First-principles data

Q: What does DFT-PBE give for Ga₆MnLu₂ (space group No. 225)?
A: The cell volume V is 651.6 Å³ and the number of formula units Z is 4.

Q: What does PET-OMAD-S+D3(BJ) (machine-learned potential) give for Pt₂SnTiS₈ (space group No. 12)?
A: The volume of the unit cell (24 atoms) is 454.9 Å³.

Q: What does r²SCAN+rVV10 give for Pt₇Sb (space group No. 225)?
A: The conventional cell volume (Z = 4) is 503.0 Å³ and the volume per atom is 15.72 Å³.

Q: What does DFT-r2SCAN give for Nb₄RbO₆ (space group No. 123)?
A: The unit cell volume (Z = 1) is 143.9 Å³.

Q: What does DFT-PBEsol give for VTa₃O₁₀ (space group No. 81)?
A: The conventional cell volume is 190.8 Å³ and the number of formula units Z is 1.

Q: What does r²SCAN+rVV10 give for BaRuO2N (space group P4/mmm)?
A: The volume of the conventional unit cell (Z = 2) is 127.7 Å³.

Q: What does DFT-PBEsol give for ordered Ta₀.₅Nb₀.₅N (space group No. 174)?
A: The volume of the unit cell is 134.9 Å³ and the number of atoms in the cell is 12.

Q: What does DFT-r2SCAN give for In₈As₂PSb₅ (space group No. 8)?
A: The cell volume V is 1032 Å³ and the number of formula units Z is 2.

Task: estimate the r²SCAN+rVV10 result for vacancy-ordered double perovskite PdRb₂Br₆.
Answer: volume of the conventional unit cell (36 atoms) 1095 Å³

Q: What does DFT-PBEsol give for Mo₄TaC₅ (space group No. 194)?
A: The cell volume V (20 atoms) is 206.4 Å³.

Q: What does HSEsol give for In₈BiAg₈Te₇S₇At (space group No. 1)?
A: The unit cell volume (32 atoms) is 926.1 Å³.

Q: What does DFT-r2SCAN give for Tl₃Fr₂I₅ (space group No. 12)?
A: The unit cell volume (Z = 2) is 1033 Å³.

Task: estimate the SevenNet-0 (machine-learned potential) result for AlIn₂Sb₃ (space group No. 119).
Answer: unit cell volume (12 atoms) 412.7 Å³

Q: What does DFT-PBEsol give for RuMnLaP₂ (space group No. 5)?
A: The cell volume V is 485.3 Å³ and the number of formula units Z is 6.

Q: What does DFT-r2SCAN give for AuCaAs (space group No. 187)?
A: The volume of the conventional unit cell (Z = 1) is 68.32 Å³.

Q: What does MACE-MPA-0 (machine-learned potential) give for AuMo (space group No. 59) (remark: doubtful: it relaxed to a cell whose proportions differ from the given one's by over 8%)?
A: The unit cell volume is 66.47 Å³, the number of formula units Z is 2 and the volume per atom is 16.62 Å³.